Simulation summary

ScCdAsSe in R3m, rhombohedral | SevenNet-l3i5 (machine-learned potential) | volume of the unit cell (hexagonal axes): 353.7 Å³ | number of formula units Z: 3 | volume per atom: 29.48 Å³
SbVO<sub>4</sub> in Pbcn, orthorhombic | MACE-MPA-0 (machine-learned potential) | volume of the unit cell: 337.7 Å³ | number of atoms in the cell: 24 | volume per atom: 14.07 Å³
SmAg2Ge2 in I4/mmm | MACE-MPA-0 (machine-learned potential) | volume of the unit cell: 203.9 Å³ | number of formula units Z: 2
CuSe in F-43m, cubic | r2SCAN | volume of the unit cell (Z = 4): 160.7 Å³
Ti<sub>2</sub>CaPbO<sub>6</sub> in I-42m, tetragonal | PBE | volume of the unit cell (Z = 2): 240.3 Å³
SnP in Cmcm, orthorhombic | r2SCAN | volume of the unit cell (Z = 4): 184.6 Å³
GeSi<sub>2</sub> in Imma, orthorhombic | GFN1-xTB (tight binding) | volume of the unit cell (Z = 4): 272.4 Å³ | volume per atom: 22.70 Å³
ordered GeAs<sub>0.25</sub>P<sub>0.75</sub> in I4mm, tetragonal | LDA | volume of the unit cell (16 atoms): 283.9 Å³
FeTaTi<sub>2</sub> in I4/mmm, tetragonal | r2SCAN | volume of the unit cell (Z = 4): 248.1 Å³
Zn<sub>4</sub>AuPd<sub>5</sub> in P4/mmm, tetragonal | r2SCAN | volume of the unit cell: 143.6 Å³ | number of formula units Z: 1 | volume per atom: 14.36 Å³
V<sub>4</sub>KO<sub>10</sub> in Cmcm, orthorhombic | BLYP (remark: it relaxed far from the starting structure) | volume of the unit cell (60 atoms): 1264 Å³
Bi<sub>2</sub>ZnAgNi in R3m, rhombohedral | r2SCAN+rVV10 | volume of the unit cell (hexagonal axes): 320.1 Å³ | number of atoms in the cell: 15
PtFeSi<sub>2</sub> in P4/mmm, tetragonal | MACE-MPA-0 (machine-learned potential) | volume of the unit cell: 51.74 Å³ | number of atoms in the cell: 4
TaSn2 in I4/mcm | PBEsol | volume of the unit cell (Z = 4): 261.5 Å³
Au5Pd3Sn8 in P-3m1 | PET-MAD-S 1.6 (machine-learned potential) | volume of the unit cell: 348.4 Å³ | number of formula units Z: 1 | volume per atom: 21.77 Å³
RhPt5 in P2/m | PBEsol | volume of the unit cell (Z = 1): 88.67 Å³
InCdAsS in R3m, rhombohedral | vdW-DF-cx | volume of the unit cell (hexagonal axes, Z = 3): 320.8 Å³
PbAg<sub>2</sub>BaS<sub>3</sub> in R-3m, rhombohedral | HSE06 | volume of the unit cell (hexagonal axes): 1055 Å³ | number of formula units Z: 6
Tl<sub>2</sub>BaO<sub>2</sub> in R-3m, rhombohedral | r2SCAN+D3(BJ) | volume of the unit cell (hexagonal axes, 15 atoms): 336.1 Å³ | volume per atom: 22.41 Å³
BePt<sub>6</sub>V in Fm-3m, cubic | r2SCAN | volume of the unit cell: 457.0 Å³ | number of atoms in the cell: 32
ordered Ga<sub>0.5</sub>Al<sub>0.5</sub>N in R3m, rhombohedral | LAK | volume of the unit cell (hexagonal axes): 133.7 Å³ | number of atoms in the cell: 12
orthorhombic SiSe2 in Ibam | r2SCAN+D3(BJ) | volume of the unit cell: 335.6 Å³ | number of atoms in the cell: 12
Co<sub>4</sub>SbAs<sub>3</sub> in Pm, monoclinic | r2SCAN | volume of the unit cell: 114.8 Å³ | number of formula units Z: 1
GaNi3 in Pm-3m | LDA | volume of the unit cell (Z = 1): 42.72 Å³